Simulation summary

At the r2SCAN shifted to the HSE06 gap level, K2MgO2 (Ibam) shows a refractive index at 589 nm (along a) of 1.68, a refractive index at 589 nm (along b) of 1.65 and a refractive index at 589 nm (along c) of 1.67.

According to r2SCAN shifted to the HSE06 gap, IO8Rb3Sr3 (R-3m) has a refractive index at 589 nm (across c) of 1.73 and a refractive index at 589 nm (along c) of 1.74.

According to r2SCAN shifted to the HSE06 gap, KMo2O8Tb (Pbcn) has a refractive index at 589 nm (along a) of 2.00, a refractive index at 589 nm (along b) of 1.99 and a refractive index at 589 nm (along c) of 1.98.

According to r2SCAN+rVV10 shifted to the HSE06 gap, BrClHLa (R3m) has a refractive index at 589 nm (across c) of 2.06 and a refractive index at 589 nm (along c) of 1.95.

According to r2SCAN+U+rVV10 shifted to the HSE06 gap, C4H6MnO6 (P212121) has a refractive index at 589 nm (along a) of 1.62, a refractive index at 589 nm (along b) of 1.63 and a refractive index at 589 nm (along c) of 1.61.

According to r2SCAN shifted to the HSE06 gap, N3Pr3Se2Si (R-3) has a refractive index at 589 nm (across c) of 2.59 and a refractive index at 589 nm (along c) of 2.63.

At the r2SCAN+rVV10 shifted to the HSE06 gap level, Se4Sn2Sr (Pnma) shows a refractive index at 589 nm (along a) of 2.99, a refractive index at 589 nm (along b) of 2.91 and a refractive index at 589 nm (along c) of 3.32.

According to r2SCAN shifted to the HSE06 gap, AgO6SnTe (C2/c) has a refractive index at 589 nm (along b) of 2.44, a refractive index at 589 nm (at 43° from a) of 2.71 and a refractive index at 589 nm (at 44° from c) of 4.82.